SCAN run on zinc [No. 191] finished: unit cell volume = 43.41 Å³, number of atoms in the cell = 3, volume per atom = 14.47 Å³
DFT-LDA run on Ti2AgNiAl2 [P-6m2] finished: volume of the conventional unit cell (6 atoms) = 86.22 Å³, volume per atom = 14.37 Å³
PBE+D3 run on lutetium nitride [No. 225] finished: unit cell volume = 105.3 Å³, number of formula units Z = 4
GGA-PBEsol run on O4SiSn [No. 65] finished: unit cell volume = 119.5 Å³, number of formula units Z = 2